DFT results

| compound | symmetry | theory | average interband ε₂ between 800 and 2500 nm |
|---|---|---|---|
| Fe₆CoNi | R3̄m | DFT-r2SCAN | 35 |
| Nb₂RuB₂ | P4/mbm | DFT-r2SCAN | 46 |
| Ta₂NbRh | Ama2 | DFT-r2SCAN | 60 |
| LaTiAs | P4/nmm | DFT-r2SCAN | 30 |
| LaYRh₂B₂N₂ | P4mm | DFT-r2SCAN | 8.3 |
| La₂Pt₃GeSi₄ | P4̄m2 | DFT-r2SCAN | 34 |
| Ta₅Cr₄Mn | P4/mmm | DFT-r2SCAN | 33 |
| Pd₂Ag₂Au₇ | Immm | DFT-r2SCAN | 32 |
| La₄Rh₃Au | Pmm2 | DFT-r2SCAN | 28 |
| Ba₂C | P4/mmm | DFT-r2SCAN | 15 |
| Co₂MnIn | P4/mmm | DFT-r2SCAN | 31 |
| CuPdSe₂ | P1̄ | DFT-r2SCAN | 17 |
| TiPd₄In₃ | P4/mmm | DFT-r2SCAN | 26 |